First-principles data

Hf-Mn-Ga compound HfMn6Ga6 [Imm2, orthorhombic]
functional: r²SCAN
DOS at the Fermi level: 0.38 per eV per atom

Tm-Pd-Ga compound TmPdGa [Pnma, orthorhombic]
functional: r²SCAN
DOS at the Fermi level: 0.51 per eV per atom

La-Zn-Tl compound LaZnTl [P63/mmc, hexagonal]
functional: r²SCAN
DOS at the Fermi level: 0.31 per eV per atom

YMg4Ni2 [P42/mnm]
functional: r²SCAN
DOS at the Fermi level: 0.56 per eV per atom

fcc H3Y
functional: r²SCAN
DOS at the Fermi level: 0.068 per eV per atom

V12AlSn3 [Pmmm]
functional: r²SCAN
DOS at the Fermi level: 0.64 per eV per atom

AgPtTe4 (silver platinum telluride) [C2/m, monoclinic]
functional: r2SCAN+rVV10
DOS at the Fermi level: 0.44 per eV per atom

Fe-Ni-Ir compound Fe4Ni15Ir [P4/mmm, tetragonal]
functional: r²SCAN
DOS at the Fermi level: 0.77 per eV per atom

DySnGe (dysprosium tin germanide) [Cmcm, orthorhombic]
functional: r²SCAN
DOS at the Fermi level: 0.40 per eV per atom

Sr2RhP (strontium rhodium phosphide) [R3m, rhombohedral]
functional: r2SCAN+rVV10
DOS at the Fermi level: 0.78 per eV per atom

Li3Cu4F12 (lithium copper fluoride) [Im-3, cubic]
functional: r²SCAN
DOS at the Fermi level: 0.26 per eV per atom

CIY [C2/m, monoclinic]
functional: r2SCAN+rVV10
DOS at the Fermi level: 0.33 per eV per atom

Na-Au-Ga compound NaAuGa3 [I4mm, tetragonal]
functional: r²SCAN
DOS at the Fermi level: 0.37 per eV per atom

Ti-Co-Rh compound Ti4Co3Rh [R-3m, rhombohedral]
functional: r²SCAN
DOS at the Fermi level: 0.69 per eV per atom

Sc-Co-Sn compound ScCoSn4 [I4/mcm, tetragonal]
functional: r²SCAN
DOS at the Fermi level: 0.41 per eV per atom

V-Co-Pt compound V2CoPt [P4/mmm, tetragonal]
functional: r²SCAN
DOS at the Fermi level: 0.80 per eV per atom

Cl6NaO2W2 [Imm2, orthorhombic]
functional: r2SCAN+U+rVV10
DOS at the Fermi level: 0.072 per eV per atom

Zr3SiC [Cmcm]
functional: r²SCAN
DOS at the Fermi level: 0.52 per eV per atom

La-Mg-Ni compound LaMg3Ni2 [C2/m, monoclinic]
functional: r²SCAN
DOS at the Fermi level: 0.50 per eV per atom

UCr6P4 [P-6m2]
functional: r²SCAN
DOS at the Fermi level: 0.40 per eV per atom

AsBi12O20 [I23, cubic]
functional: r²SCAN
DOS at the Fermi level: 0.17 per eV per atom

CeIr2P2 [P4/nmm]
functional: r²SCAN
DOS at the Fermi level: 0.52 per eV per atom

Lu4Zn5Ge6 (lutetium zinc germanide) [Cmc21, orthorhombic]
functional: r²SCAN
DOS at the Fermi level: 0.070 per eV per atom

Sr2GaAl7 [P-4m2]
functional: r²SCAN
DOS at the Fermi level: 0.22 per eV per atom

Y2Mg3Ag [Pmm2]
functional: r²SCAN
DOS at the Fermi level: 0.85 per eV per atom

FeNi3 [Cmmm]
functional: r²SCAN
DOS at the Fermi level: 0.79 per eV per atom

Fe-Ni-Pt compound Fe6NiPt5 [Immm, orthorhombic]
functional: r²SCAN
DOS at the Fermi level: 0.62 per eV per atom

ScNi5P (scandium nickel phosphide) [P4/mmm, tetragonal]
functional: r²SCAN
DOS at the Fermi level: 0.29 per eV per atom

Ta4CuGe [I422]
functional: r²SCAN
DOS at the Fermi level: 0.51 per eV per atom

AgAu2In3SrY2 [Amm2, orthorhombic]
functional: r²SCAN
DOS at the Fermi level: 0.40 per eV per atom

La4NS2Se [P2/m, monoclinic]
functional: r²SCAN
DOS at the Fermi level: 0.45 per eV per atom

Pt-Cu-Au compound PtCu2Au [Cmmm, orthorhombic]
functional: r²SCAN
DOS at the Fermi level: 0.29 per eV per atom